Formula & Space group & Functional & MLIP ratio of the top to the bottom of the first phonon gap (1 if gapless) & Vibrational zero-point energy calculated with a machine learning force field [meV/atom] & Vibrational entropy at 298 K by a learned potential [J/(mol K)] \\
\hline
CsCdP & P4/nmm & a learned potential, harmonic, on a structure that the potential relaxed and DFT didn't & 1.44 & 23.5 & 126.6 \\